B₇AlAs₂Sb₆ (#6) by PET-MAD-S 1.6 (machine-learned potential) -> unit cell volume (Z = 1) 289.9 Å³
CsKRuO₄ (#11) by DFT-r2SCAN -> unit cell volume (14 atoms) 281.1 Å³
NiAuSn (#139) by DFT-r2SCAN -> unit cell volume (12 atoms) 207.2 Å³
NaNi₁₂B₆ (#166) by DFT-r2SCAN -> unit cell volume (hexagonal axes, 57 atoms) 562.6 Å³
GeSiO₄ (#82) by DFT-PBE -> unit cell volume 191.2 Å³, number of formula units Z 2
HfZrN₂ (#8) by SevenNet-l3i5 (machine-learned potential) -> unit cell volume 383.1 Å³, number of formula units Z 8, volume per atom 11.97 Å³
MnSb₂ (#140) by DFT (LDA) -> unit cell volume (12 atoms) 239.0 Å³
LaScO₃ (#187) by MACE-MPA-0 (machine-learned potential) -> unit cell volume 94.27 Å³, number of atoms in the cell 5
AlB2-type YB₂ by RPBE -> unit cell volume (Z = 1) 36.96 Å³
Bi₂Sn₂O₅ (#2) by r²SCAN+rVV10 -> unit cell volume (72 atoms) 1197 Å³, volume per atom 16.62 Å³
MgCu2Sn2 (C2/m) by DFT-PBEsol -> unit cell volume (10 atoms) 197.9 Å³
In₃GaN₂As₂ (#38) by DFT-PBEsol -> unit cell volume 317.9 Å³, number of atoms in the cell 16, volume per atom 19.87 Å³
Rb₂ScGaBr₆ (#148) by DFT-r2SCAN -> unit cell volume (hexagonal axes, 30 atoms) 1041 Å³
hexagonal GeSb4Te7 (P-3m1) by DFT (LDA) -> unit cell volume 363.5 Å³, number of atoms in the cell 12
V2MoO8 (C2/m) by PET-OMAD-S (machine-learned potential) -> unit cell volume (22 atoms) 273.1 Å³
VNb3C2N2 (P3m1) by BEEF-vdW -> unit cell volume 86.04 Å³, number of formula units Z 1
Ni₃Zn₃GaSb (#38) by DFT-PBEsol -> unit cell volume 215.9 Å³, number of formula units Z 2
In₆GaBi (#123) by DFT-PBEsol -> unit cell volume 204.0 Å³, number of atoms in the cell 8
SrCa₂PbO (#123) by PBE+D3(BJ) -> unit cell volume (Z = 1) 119.8 Å³
K2LiVO4 (I-4) by DFT-r2SCAN -> unit cell volume 239.7 Å³, number of formula units Z 2
β-quartz SiO₂ by PET-OMat-S (machine-learned potential) -> unit cell volume (Z = 3) 126.2 Å³, volume per atom 14.02 Å³
CoIr₂PdSi₄ (#6) by DFT-r2SCAN -> unit cell volume 109.9 Å³, number of formula units Z 1, volume per atom 13.73 Å³
K₇NbSiSe₈ (#81) by DFT-r2SCAN -> unit cell volume 571.2 Å³, number of atoms in the cell 17
Zr₅Ge₂Si₂ (#64) by DFT-r2SCAN -> unit cell volume 693.7 Å³, number of formula units Z 4